First-principles data

* ordered In$_{0.25}$Ga$_{0.75}$Te (Pm): r²SCAN+rVV10 ρ$_{calc}$ 5.44 g/cc, decomposition energy (negative if stable) 3 meV per atom, cohesive energy (E$_{coh}$) 3.14 eV/atom
* Hf$_3$Co$_8$Zn (R3m): DFT (r2SCAN) density of states at the Fermi level 0.97 per eV per atom